Calculated properties

Within DFT-r2SCAN, willemite-II Si3N4 in I-43d is found to have a magnetic moment of 0.00 μB/atom.

Within HSE06+D3, Cs4Li3MgSbTe3 in C2/m is found to have a volume of 32.6 Å³/atom.

Within DFT-r2SCAN, Li6Ir2Ge in R-3m is found to have an electrons per atom (filled shells, Ir 5d) of 8.4, a band centre from the Fermi level (filled shells, Ir 5d) of -2.17 eV, an electrons per atom (filled shells, Ge 4s) of 1.5, a band centre from the Fermi level (filled shells, Ge 4s) of -8.69 eV, an electrons per atom (filled shells, Ge 4p) of 3.5 and a band centre from the Fermi level (filled shells, Ge 4p) of -2.77 eV.

Within DFT-r2SCAN, CaZrS3 in Pnma is found to have a mean Bader basin volume (Ca) of 13.0 Å³, a mean Bader basin volume (Zr) of 12.7 Å³ and a mean Bader basin volume (S) of 26.2 Å³.